Simulation summary

We ran DFT-PBE on RbAu (P63/mmc, no. 194) and found that its unit cell volume (4 atoms) is 224.0 Å³.

When cotunnite (PbCl2) is calculated with optB88-vdW, the unit cell volume is 317.5 Å³, the number of atoms in the cell is 12 and the volume per atom is 26.46 Å³.

When LuNiC2 (Amm2, no. 38) is calculated with r2SCAN0, the unit cell volume is 90.88 Å³ and the number of atoms in the cell is 8.

When BePtSe3 (Cmcm, no. 63) is calculated with r2SCAN+rVV10, the unit cell volume (20 atoms) is 430.6 Å³.